DFT results

| Compound | Symmetry | Theory | Remark | Result |
|---|---|---|---|---|
| LiO4I | I41/a | PBE | - | volume of the conventional unit cell 358.7 Å³; number of atoms in the cell 24 |
| Sr3B2N4 | P212121 | r2SCAN | - | volume of the conventional unit cell 586.4 Å³; number of atoms in the cell 36 |
| ordered Hg0.25Zn0.75Se | P-43m | optB86b-vdW | - | volume of the conventional unit cell 197.2 Å³; number of atoms in the cell 8; volume per atom 24.65 Å³ |
| TiSiC2 | Pmn21 | PBEsol | - | volume of the conventional unit cell (8 atoms) 92.44 Å³; volume per atom 11.56 Å³ |
| MgBaSi2 | Pnma | r2SCAN | - | volume of the conventional unit cell 789.4 Å³; number of atoms in the cell 32 |
| VAu7 | Fm-3m | r2SCAN | - | volume of the conventional unit cell (32 atoms) 555.5 Å³ |
| NiAs-type SnIr | - | r2SCAN+rVV10 | - | volume of the conventional unit cell (4 atoms) 77.08 Å³ |
| Li2CaBr4 | C2/m | rev-vdW-DF2 | - | volume of the conventional unit cell 386.7 Å³; number of formula units Z 2 |
| GaAlN2 | R-3m | PBEsol | - | volume of the conventional unit cell (hexagonal axes) 106.4 Å³; number of formula units Z 3; volume per atom 8.864 Å³ |
| Na2TaNbO6 | Fm-3m | WC | - | volume of the conventional unit cell (40 atoms) 491.2 Å³ |
| MnPd2Au3Ni6 | Pmm2 | PBEsol | - | volume of the conventional unit cell (12 atoms) 157.2 Å³ |
| HfSe3 | P21/m | HSE06+D3(BJ) | - | volume of the conventional unit cell 178.1 Å³; number of atoms in the cell 8 |
| HgZn3Ag4Zr8 | Immm | PBEsol | - | volume of the conventional unit cell 600.0 Å³; number of formula units Z 2 |
| AgTaGe2 | P4/nmm | TM | - | volume of the conventional unit cell (8 atoms) 130.6 Å³ |
| SnZnO2 | P4mm | PBE+D3(BJ) | doubtful | volume of the conventional unit cell (4 atoms) 66.97 Å³ |
| In2GaAlP4 | P-4m2 | r2SCAN | - | volume of the conventional unit cell 183.1 Å³; number of formula units Z 1 |
| ZnAg2I4 | Pmn21 | r2SCAN+rVV10 | - | volume of the conventional unit cell 486.6 Å³; number of atoms in the cell 14 |
| BaSrCl4 | P4/mmm | PET-OMat-S (machine-learned potential) | - | volume of the conventional unit cell (6 atoms) 189.1 Å³ |
| Mn8CrVTi6 | I4/mmm | r2SCAN | - | volume of the conventional unit cell 400.7 Å³; number of atoms in the cell 32; volume per atom 12.52 Å³ |
| NbZrHf2N4 | P-6m2 | PET-MAD-S 1.6 (machine-learned potential) | - | volume of the conventional unit cell (8 atoms) 91.27 Å³; volume per atom 11.41 Å³ |
| NbTaZnSr3O9 | P3m1 | MACE-MPA-0 (machine-learned potential) | - | volume of the conventional unit cell 201.5 Å³; number of atoms in the cell 15 |
| Pb2NbO8Se2Cl | P21 | revPBE+D3 | D3 may have made this false | volume of the conventional unit cell 477.7 Å³; number of atoms in the cell 28 |
| Au3YO6 | C2/c | r2SCAN+rVV10 | - | volume of the conventional unit cell (Z = 8) 1062 Å³ |
| C12H10O2 | P-1 | r2SCAN+rVV10 | - | volume of the conventional unit cell (48 atoms) 410.4 Å³ |